Formula; Symmetry; Functional; Result
rubidium samarium copper selenide (RbSm2CuSe4); Cmcm, no. 63; r2SCAN+rVV10; "S_vib(50 K) 48.8 J/(mol K); S_vib(100 K) 133.6 J/(mol K); S_vib(200 K) 253.6 J/(mol K); S_vib(298 K) 329.6 J/(mol K); S_vib(600 K) 466.4 J/(mol K); S_vib(1000 K) 568.0 J/(mol K)"
Cu9Ga4; -; r²SCAN; "ΔV/V on formation from the elements -9.95 %; formation energy relative to the pure elements -147 kJ/mol; signed distance to the convex hull of competing phases (negative if stable) -103 kJ/mol"